Calculated properties

WC [P63mc]
functional: r2SCAN
volume of the unit cell: 50.14 Å³
number of formula units Z: 2
volume per atom: 12.53 Å³